Calculated properties

Sr2PdSb3 (Pmm2) / r2SCAN+rVV10 / distance between the nearest palladium and antimony atoms 2.59 Å / closest Sb–Sb contact distance 2.94 Å / distance between the nearest strontium and antimony atoms 3.38 Å / distance between the nearest strontium and palladium atoms 3.43 Å
Ba2CaCo2O6 (R-3m) / r2SCAN+U / distance between the nearest cobalt and oxygen atoms 1.76 Å / distance between the nearest calcium and oxygen atoms 2.32 Å / distance between the nearest barium and oxygen atoms 2.74 Å
C3H5N5O2 (C2/c) / r2SCAN+rVV10 / distance between the nearest hydrogen and nitrogen atoms 1.01 Å / distance between the nearest hydrogen and oxygen atoms 1.04 Å / distance between the nearest carbon and hydrogen atoms 1.09 Å / distance between the nearest carbon and oxygen atoms 1.21 Å / closest N–N contact distance 1.30 Å / distance between the nearest carbon and nitrogen atoms 1.34 Å
Ni9Ga2Ge (P4/mmm) / r2SCAN / distance between the nearest nickel and gallium atoms 2.50 Å / distance between the nearest nickel and germanium atoms 2.50 Å / closest Ni–Ni contact distance 2.50 Å